Calculated properties

Task: estimate the MS2 result for Hf$_2$ZrGa$_3$Al$_6$ (space group Fmmm) (remark: doubtful: it includes the strain energy of another functional's geometry).
Answer: energy of mixing from HfGaAl2 and ZrGaAl2 in the I4/mmm structure 0.84 meV/atom